Calculated properties

With HSE06 + SOC, we obtain for electrons in the conduction band of triclinic Li$_{4}$P$_{4}$O$_{8}$N$_{4}$H$_{4}$·4H$_{2}$O (space group P$\bar{1}$, No. 2) a thermoelectric power at 600 K and a carrier density of 1e+18 cm⁻³ of -516 μV K⁻¹, a thermoelectric power at 600 K and a carrier density of 1e+19 cm⁻³ of -320 μV K⁻¹ and a thermoelectric power at 600 K and a carrier density of 1e+20 cm⁻³ of -141 μV K⁻¹.

Calculations on monoclinic Cu1 Hf4 Si4 (space group C2/m, No. 12) with r2SCAN meta-GGA yield a first-neighbor distance r(Cu–Si) of 2.36 Å, a shortest Si–Si bond length of 2.40 Å and a first-neighbor distance r(Hf–Si) of 2.67 Å.

With MACE-MPA-0 (machine-learned potential), we obtain for monoclinic Cu1 O4 U1 (space group P2$_{1}$/c, No. 14) an atomic volume of 13.4 Å3/atom.

Calculations on rhombohedral Al1 As5 B1 Ga3 (space group R3m, No. 160) with r2SCAN meta-GGA yield a calculated band gap of 0.29 eV.

With r2SCAN with HSE06 band edges, we obtain for a Zn vacancy (V$_{Zn}$) in wurtz-kesterite Cu$_{2}$ZnSiS$_{4}$ (optimal growth conditions for forming the defect) (remark: further charges may be stable) an E$_{f}$(q = +2, E$_{F}$ = E$_{VBM}$) of 3.05 eV, an E$_{f}$(q = -1, E$_{F}$ = E$_{VBM}$) of 2.54 eV and an E$_{f}$(q = -2, E$_{F}$ = E$_{VBM}$) of 3.02 eV.

With r2SCAN+rVV10, we obtain for trigonal At2 La2 Si1 (space group P$\bar{3}$m1, No. 164) a distance to the convex hull of 7 meV/atom, a calculated density of 6.20 g cm⁻³ and an E$_{form}$ (SOC) of -1.154 eV atom⁻¹.

With r2SCAN meta-GGA, we obtain for hexagonal P1 Pt2 Sr1 (space group P6$_{2}$22, No. 180) a L* of 75, a CIE a* of 2, a b* (CIELAB color) of 5 and a chroma (C*$_{ab}$) of 6.

Calculations on TaNbS (space group P4/nmm) with r2SCAN+rVV10 yield a calculated density of 10.03 g cm⁻³, a crystal binding energy relative to isolated atoms of 6.85 eV atom⁻¹ and a N(E$_{F}$) of 0.588 per eV per atom.

With r2SCAN meta-GGA, we obtain for tetragonal In8 Mg5 Sn1 (space group I$\bar{4}$, No. 82) a total DOS at the Fermi energy calculated with SOC of 0.36 per eV per atom.

With r2SCAN with HSE06 band edges, we obtain for O vacancy in La2(SeO3)3 (space group Pnma) (site 8d at 0.07 0.04 0.85) (remark: further charges may be stable) a trap level E$_{t}$ − E$_{v}$ (2+/+) of 1.39 eV, a trap depth E$_{c}$ − E$_{t}$ (2+/+) of 3.67 eV, a trap level E$_{t}$ − E$_{v}$ (+/0) of 2.19 eV and a trap depth E$_{c}$ − E$_{t}$ (+/0) of 2.86 eV.

With DFT (PBEsol), we obtain for orthorhombic Mo1 Nb1 Ta1 (space group Imma, No. 74) a ΔH$_{f}$ of 0.04 eV atom⁻¹.

With r2SCAN + SOC, we obtain for mobile holes (h⁺) in hexagonal F6 K2 Ti1 (space group P6$_{3}$mc, No. 186) (remark: The holes are so heavy that they may hop rather than move in bands, which the calculation assumes) a thermoelectric power at 900 K and a carrier density of 1e+18 cm⁻³ of 928 μV K⁻¹, a thermoelectric power at 900 K and a carrier density of 1e+19 cm⁻³ of 730 μV K⁻¹, a thermoelectric power at 900 K and a carrier density of 1e+20 cm⁻³ of 532 μV K⁻¹ and a thermoelectric power at 900 K and a carrier density of 1e+21 cm⁻³ of 334 μV K⁻¹.